Simulation summary

Cd4MgS2Se4Zn (Cm) by HSE06 → cell volume 630.5 Å³, number of atoms in the cell 24
GaAl2P2As (P3m1) by PBEsol → volume of the conventional unit cell (Z = 1) 126.9 Å³, volume per atom 21.15 Å³
MoW7 (Pm-3) by EAM (force field) → volume of the unit cell 132.8 Å³, number of formula units Z 1, volume per atom 16.60 Å³
PbSn5Te6 (C2/m) by r2SCAN → cell volume V (Z = 2) 787.4 Å³, volume per atom 32.81 Å³
Co2CrS4 (P-42m) by vdW-DF-cx (remark: doubtful) → volume of the unit cell 121.5 Å³, number of formula units Z 1
zirconium tritelluride (P2_1/m) by r2SCAN+rVV10 → volume of the conventional unit cell 236.1 Å³, number of formula units Z 2
YPt2Zn (I4/mmm) by LDA → cell volume (Z = 2) 133.1 Å³, volume per atom 16.63 Å³
C4Nb2TaTi (P4mm) by PBEsol → unit-cell volume 85.99 Å³, number of atoms in the cell 8